DFT results

Task: estimate the DFT-r2SCAN result for InAs3 [R-3m, no. 166].
Answer: formation energy -0.12 eV/atom

Q: What does r²SCAN+D3(BJ)-ATM give for Rb2HOBr [P21/m]?
A: The formation energy is -1.72 eV/atom.

Task: estimate the DFT-r2SCAN result for MoPaO4 [I41md, no. 109].
Answer: formation energy -2.93 eV/atom

Q: What does DFT-r2SCAN give for CoFe2Cu2 [P2/m]?
A: The formation energy is 0.10 eV/atom.

Task: estimate the DFT-PBEsol result for ordered ZrGe0.125Si0.875 [Pm, no. 6].
Answer: formation energy -1.01 eV/atom

Q: What does DFT-r2SCAN give for Sc17CO6N10 [C2/m, no. 12]?
A: The formation energy is -2.54 eV/atom.

Task: estimate the DFT-r2SCAN result for Sc11Bi12AcO36 [P1, no. 1].
Answer: formation energy -2.53 eV/atom

Task: estimate the r²SCAN+D4 result for AlB2-type TiB2 [P6/mmm].
Answer: formation energy -1.16 eV/atom
As measured, it has a formation enthalpy of -1.03 eV/atom (C32, hexagonal).

Q: What does PET-OMAD-S (machine-learned potential) give for Cd3ZnMg2Se4Te2 [P1, no. 1]?
A: The formation energy is -0.70 eV/atom.

Q: What does DFT-r2SCAN give for AlGaZrSc [P2/m, no. 10]?
A: The formation energy is -0.52 eV/atom.

Task: estimate the DFT-r2SCAN result for ordered Hf2Zr1.5Ti1.5Rh [R-3m, no. 166] (2/2 superlattice).
Answer: formation energy -0.26 eV/atom

Q: What does DFT-r2SCAN give for PaAcSr2O6 [P21/c, no. 14]?
A: The formation energy is -3.54 eV/atom.

Task: estimate the DFT-r2SCAN result for Hf3Zr3NiSn2 [P-62m].
Answer: formation energy -0.48 eV/atom

Q: What does DFT-r2SCAN give for In2CdS2Se2 [C2, no. 5]?
A: The formation energy is -0.76 eV/atom.

Task: estimate the DFT-PBEsol result for VW2NbSi4 [Pmm2] (remark: doubtful: it relaxed to a cell whose proportions differ from the given one's by over 8%).
Answer: formation energy -0.24 eV/atom

Q: What does DFT-r2SCAN give for FeGeAsO [Pmc21, no. 26]?
A: The formation energy is -0.42 eV/atom.

Task: estimate the MACE-MPA-0 (machine-learned potential) result for Al4Pt2V [R-3m, no. 166] (remark: not the ground state).
Answer: formation energy -0.83 eV/atom

Q: What does RPA@r²SCAN give for D022 TiAl3 [I4/mmm]?
A: The formation energy is -0.40 eV/atom.
As measured, TiAl3 (I4/mmm) has a formation enthalpy of -145.2 kJ/mol (from fcc Al and alpha-Ti).

Q: What does DFT-PBEsol give for AlIn6P7 [R3m, no. 160]?
A: The formation energy is -0.25 eV/atom.

Q: What does DFT-PBEsol give for Ag5InSb [P4/mmm]?
A: The formation energy is 0.04 eV/atom.

Task: estimate the DFT-r2SCAN result for Ce2Si7 [Cmmm, no. 65].
Answer: formation energy -0.30 eV/atom

Q: What does DFT-r2SCAN give for GaNb2Ti [Ama2, no. 40]?
A: The formation energy is -0.28 eV/atom.

Q: What does DFT-r2SCAN give for Mn3Ti3S8 [R-3m]?
A: The formation energy is -1.36 eV/atom.

Q: What does r²SCAN+rVV10 give for Pd3TeSSe4 [P3m1, no. 156]?
A: The formation energy is -0.31 eV/atom.

Task: estimate the RPA@r²SCAN result for VCr7 [Pm-3].
Answer: formation energy 0.09 eV/atom

Q: What does r²SCAN+rVV10 give for C20H16Cl4 [P-1, no. 2]?
A: The formation energy is -0.06 eV/atom.

Q: What does DFT-r2SCAN give for GaPtZr [P-62c, no. 190]?
A: The formation energy is -1.08 eV/atom.

Q: What does DFT-r2SCAN give for A15 SnZr3?
A: The formation energy is -0.40 eV/atom.

Q: What does DFT-PBEsol give for La2SeO5 [Aem2, no. 39] (remark: doubtful: it includes the strain energy of another functional's geometry)?
A: The formation energy is -2.48 eV/atom.

Task: estimate the r²SCAN+rVV10 result for SnZrO3 [R-3, no. 148].
Answer: formation energy -2.70 eV/atom

Q: What does DFT-r2SCAN give for Eu2Si [Pnma, no. 62]?
A: The formation energy is -0.53 eV/atom.

Task: estimate the TPSS result for Al2InSb3 [Imm2, no. 44] (remark: doubtful: it includes the strain energy of another functional's geometry).
Answer: formation energy -0.11 eV/atom